Computed values

## Bi4Cu3Ho3 (I-43d, No. 220)
DFT-PBE results
volume of the conventional unit cell: 943.6 Å³
number of atoms in the cell: 40

## CaGd3N8Tb4 (Cmmm, No. 65)
DFT (r2SCAN) results
volume of the unit cell (Z = 2): 483.2 Å³
volume per atom: 15.10 Å³

## AlGaIn2N8Sc4 (Cm, No. 8)
DFT-PBEsol results
cell volume V: 351.3 Å³
number of formula units Z: 2

## ZnHgSe2 (P3m1)
DFT-PBEsol results
volume of the unit cell: 102.3 Å³
number of formula units Z: 1

## CsTe2Y3Zn4 (R-3m, No. 166)
DFT (r2SCAN) results
unit cell volume (hexagonal axes, 30 atoms): 830.7 Å³
volume per atom: 27.69 Å³

## GaGeS3 (C2/m)
r2SCAN+rVV10 results
unit cell volume (20 atoms): 434.4 Å³
volume per atom: 21.72 Å³

## CaLaMgO6Ta (P2_1, No. 4)
DFT (r2SCAN) results
unit cell volume (20 atoms): 246.8 Å³
volume per atom: 12.34 Å³

## Ag3Au6Zn (P21/m)
DFT (r2SCAN) results
unit cell volume (Z = 2): 342.2 Å³
volume per atom: 17.11 Å³

## AuRuV (P4/nmm, No. 129)
DFT (r2SCAN) results
unit-cell volume (Z = 2): 89.04 Å³

## Al2NiTi (Fm-3m, No. 225)
DFT-PBE results
cell volume: 227.2 Å³
number of formula units Z: 4

## BiP2RbZn4 (R-3m, No. 166)
DFT-PBEsol results
cell volume V (hexagonal axes): 548.4 Å³
number of formula units Z: 3
volume per atom: 22.85 Å³

## CrSe2 (chromium diselenide) (Fd-3m, No. 227)
rev-vdW-DF2 results
cell volume V (Z = 16): 972.8 Å³

## LiO6TeV (P-31c, No. 163)
DFT (r2SCAN) results
unit cell volume: 205.2 Å³
number of formula units Z: 2

## As5Au2CsGe2La8Te2 (R3m, No. 160)
r2SCAN+rVV10 results
cell volume (hexagonal axes): 1801 Å³
number of formula units Z: 3

## BaHTe (R3m)
r2SCAN+rVV10 results
cell volume V (hexagonal axes, Z = 6): 526.7 Å³
volume per atom: 29.26 Å³

## Al2As6Ga3Sc (P3m1, No. 156)
DFT-PBE results
conventional cell volume (Z = 1): 296.6 Å³
volume per atom: 24.72 Å³